Computed values

- Ti2MoRu in #123: r²SCAN resistivity–mean free path product along the worst axis 8.70 ×10⁻¹⁶ Ω m²